1. NbCaO3 (100) surface (Pnma), 8.5-Å-thick slab: PBEsol+DMFT electronic heat capacity coefficient γ 10.515 mJ/(mol K²)